{"formula": "TaNi", "sg": "Pm-3m", "xc": "r²SCAN", "conventional cell volume [Å³]": 28.60, "number of formula units Z": 1}